We ran r²SCAN on CuCaP (P63/mmc, hexagonal) and found that its cell volume V (Z = 2) is 109.9 Å³.

We ran PBE on KClO4 (potassium perchlorate) (P-4, tetragonal) and found that its conventional cell volume is 306.7 Å³, its number of atoms in the cell is 18 and its volume per atom is 17.04 Å³.

When CoFeNb2 (P2, monoclinic) is calculated with r²SCAN, the volume of the unit cell is 1063 Å³ and the number of formula units Z is 18.

When SnNbBa2O6 (P4/mmm, tetragonal) is calculated with PBE, the unit cell volume (Z = 1) is 148.5 Å³.

When Zn2SrCs2S4 (C2/m, monoclinic) is calculated with PBEsol, the cell volume (Z = 2) is 486.3 Å³.

We ran MACE-MPA-0 (machine-learned potential) on Ge5C7 (P3m1, trigonal) and found that its volume of the unit cell is 139.7 Å³, its number of atoms in the cell is 12 and its volume per atom is 11.64 Å³.

We ran r²SCAN on Co2PrAs2 (I4/mmm, tetragonal) and found that its unit cell volume is 167.9 Å³, its number of atoms in the cell is 10 and its volume per atom is 16.79 Å³.

We ran BLYP on Tl2BiP2S7 (C2/c) (remark: it relaxed far from the starting structure) and found that its cell volume is 3122 Å³ and its number of formula units Z is 8.

When lithiomarsturite (LiCa2Mn2Si5O15H) is calculated with r2SCAN+U, the unit cell volume is 591.2 Å³ and the number of formula units Z is 2.

When HgSO4 (mercuric sulfate) (Pmn21, orthorhombic) is calculated with HSE06, the cell volume is 158.0 Å³ and the number of formula units Z is 2.

When Mo2SSe3 (P3m1, trigonal) is calculated with PBE+D3(BJ), the volume of the conventional unit cell is 114.2 Å³ and the number of formula units Z is 1.

When Fe2CoNi (Pmmm) is calculated with PBE, the cell volume (4 atoms) is 45.29 Å³.